DFT results

crystal & symmetry & system & theory & remark & result \\
\hline
Mg3VRh4 & P4/mmm & - & r2SCAN & - & magnetization M 0.06 μB/atom \\
Pd7AgGa2 & I4/mmm & - & r2SCAN & - & g(E_F) 0.39 per eV per atom \\
RaMn2Bi2 & I4/mmm & Va(Bi) (q = 0) center, supercell size: 25 atoms, reference: pure elements & PBEsol & - & formation enthalpy 2.36 eV \\
Y2Zn6Sn3 & P-62m & - & r2SCAN & - & L* 84; a* -1; b* value -1; chroma C* 1 \\
BaMn2Sb2 & I4/mmm & - & vdW-DF2 & - & average volume per atom 29.8 Å³/atom \\
Fe2Pd9In & P4/mmm & - & r2SCAN+SOC & - & magnetocrystalline anisotropy coefficient -0.29 MJ/m³; magneto-crystalline anisotropy energy E_MCA -0.16 meV per magnetic atom; magnetic polarization J (spin only) 0.58 T \\
Ho5YN6 & C2/m & - & r2SCAN & - & first-neighbor distance r(Ho–N) 2.42 Å; first-neighbor distance r(Y–N) 2.44 Å \\
CsAgIn2Te4 & P3121 & - & r2SCAN+rVV10 & - & phonon thermal conductivity κ_ph in the direction where it is highest, from the Boltzmann equation with r2SCAN at 300 K 0.63 W/mK \\
CaYRh2Zn & Imm2 & - & r2SCAN & - & 44 component of the elastic stiffness tensor in Voigt notation 22.5 GPa; 55 component of the elastic stiffness tensor in Voigt notation 35.4 GPa; 66 component of the elastic stiffness tensor in Voigt notation 44.9 GPa \\
Mg2TaWO6 & R3 & - & r2SCAN+U shifted to the HSE06 gap & - & n(0) 2.21; ε_∞ 4.90; RI at 589 nm 2.46; long-wavelength Δn 0.020; birefringence Δn at 589 nm 0.036; direct optical absorption onset E_onset at 1 μm⁻¹ 2.41 eV \\
AgGaSe2O8 & C2/m & -1% (001) biaxial strain & MACE-MPA-0 (machine-learned potential) & - & strain energy 1.095 meV atom⁻¹; average of the two in-plane principal stresses (tension taken as positive) -1.168 GPa \\
Sr6ScAl(BO3)6 & R-3 & - & r2SCANh & - & static k value 9.9 \\
Ba3Ge2Si2 & C2/m & - & r2SCAN & - & real dielectric function ε_1(633 nm) 4.1; imaginary relative permittivity (2nk) at 633 nm 10 \\
ScZrZnGa & F-43m & - & r2SCAN & - & unscreened Drude plasma frequency ħω_p 2.51 eV; energy of the lowest-lying plasmon 14.64 eV; quasi-static Q_LSPR (−ε_1/ε_2) at 633 nm 0.09; solar energy absorption of an opaque layer 43 %; luminous transmittance T_lum for a 10 nm thin film 25 %; average interband dielectric loss factor ε″ over the 800–2500 nm band 36 \\
Rb2KGaBi2 & Ibam & - & r2SCAN+rVV10 & - & E_above_hull 15 meV atom⁻¹; E_coh per atom 2.23 eV/atom; density 4.75 g/cm^3; heat of formation with spin-orbit effects included -0.440 eV/atom \\
LiSr2Ni16 & R3m & - & r2SCAN & - & compression modulus 132 GPa \\
Sc2Mn3Ru & C2/m & - & r2SCAN & - & computed bandgap energy 0.00 eV \\
HfTi4Mo3Si8 & Pmm2 & C substituting for Si (site 2 of 4), 1 in 16 & r2SCAN+D3(BJ) & - & electronic density of states near the Fermi level (within about 0.4 eV) 0.552 states/eV per atom \\
SnCd3SeTe3 & R3m & fixed SnGe3SeTe3 cell & PBEsol & - & electronic density of states near the Fermi level (within about 0.2 eV) 0.158 states/eV per atom \\
C10H12MnN6O2Se2 & P21/c & - & r2SCAN+rVV10 & - & E_above_hull 227 meV atom⁻¹; E_coh per atom 4.67 eV/atom; density 1.92 g/cm^3 \\
NdRu2Ge2 & I4/mmm & - & r2SCAN & metallic, and in good metals electrons carry most of the heat & B/G 1.93; P-wave velocity V_P 5.07 km s⁻¹; transverse acoustic velocity 2.80 km s⁻¹; average sound speed v_avg 3.12 km s⁻¹; Debye temp. 353 K; κ_L,min 0.86 W/mK \\
RbLiS & P4/nmm & - & r2SCAN & - & ε_∞ 3.51; ionic dielectric constant 4.42; index of refraction (n) 1.87; birefringence Δn 0.033; below-bandgap Fresnel reflectance 0.092; electronic part of the polarisability (α_el) 7.68 Å³ per formula unit \\
ZrSn2S5Se & Cm & 2D sheet, 1 monolayer & LDA & - & cleaving energy 0.21 J/m2 \\
TlAgPbF6 & P42nm & - & r2SCAN & - & formation enthalpy -1.98 eV/atom \\
Ag5V12O32 & Cm & - & r2SCAN & - & density 4.47 g/cm^3; E_compound − E_competing phases 1 meV atom⁻¹; E_coh per atom 5.48 eV/atom; electronic DOS g(E_F) 0.06 per eV per atom \\
CuPtAsO6 & P-31c & - & r2SCAN & - & Cu atomic magnetic moment μ(Cu) 0.86 μ_B; Pt atomic magnetic moment μ(Pt) 0.18 μ_B; O atomic magnetic moment μ(O) 0.14 μ_B \\
K2ReH9 & P-62m & - & r2SCAN shifted to the HSE06 gap & - & n(0) 1.71; ε_∞ 2.92; RI at 589 nm 1.74; long-wavelength Δn 0.006; birefringence Δn at 589 nm 0.006; constringence 40 \\
CsIn2Cl3 & Pmc21 & - & r2SCAN+rVV10 & - & formation enthalpy -1.42 eV/atom \\
LuSc(BO3)2(01-12) slab & R-3 & - & r2SCAN & - & surface energy per unit area 1.06 J/m2 \\
Cu2BeBr4 & I-42m & - & r2SCAN+SOC & - & spin-splitting energy ΔE (VB) 8 meV; valence-band spin-splitting coefficient α 0.17 eV Å; conduction-band spin splitting 0.00 meV \\
Li2O & Pnma & +0.75% uniaxial strain along [001] & HSE06 & doubtful & direction-averaged hole mass m_h (harmonic mean) 1.442 m_e \\
CuPt-ordered GaAs0.5P0.5 & - & mobile electrons & HSE06+SOC & - & (S²σ/τ)_max at T = 300 K subject to abs(S) ≥ 100 μV/K 21 ×10¹⁰ W/(m K² s); (S²σ/τ)_max at T = 600 K subject to abs(S) ≥ 100 μV/K 78 ×10¹⁰ W/(m K² s) \\